Calculated properties

crystal	symmetry	method	result
orthorhombic K2Na2Pb2PN3	#42	PET-MAD-S 1.6 (machine-learned potential)	cell volume V 925.2 Å³; number of atoms in the cell 40
rhombohedral AuBiS2	#166	SCAN+rVV10	cell volume V (hexagonal axes) 336.1 Å³; number of atoms in the cell 12; volume per atom 28.00 Å³
tetragonal CaLa4N4	#87	WC	cell volume V 357.9 Å³; number of atoms in the cell 18; volume per atom 19.88 Å³
tetragonal CaPt2O4	#131	r²SCAN	cell volume V (Z = 2) 184.7 Å³; volume per atom 13.19 Å³
hexagonal Hf3Zr3ZnSb2	#189	r²SCAN	cell volume V 193.0 Å³; number of formula units Z 1
tetragonal BaMg2Ag2	#129	GGA-PBE	cell volume V (Z = 2) 272.6 Å³
GeTiO3	Pm-3m	r²SCAN	cell volume V 57.40 Å³; number of formula units Z 1
tetragonal RbKCo2F6	#123	PBE+U	cell volume V 142.8 Å³; number of formula units Z 1